DFT results

orthorhombic AlSrH5 (Pbcm), electron carriers by HSE06 + SOC => Seebeck coefficient at 600 K and a carrier concentration of 1e+18 cm⁻³ -548 μV K⁻¹, Seebeck coefficient at 600 K and a carrier concentration of 1e+19 cm⁻³ -351 μV K⁻¹, Seebeck coefficient at 600 K and a carrier concentration of 1e+20 cm⁻³ -167 μV K⁻¹, Seebeck coefficient at 600 K and a carrier concentration of 1e+21 cm⁻³ -52 μV K⁻¹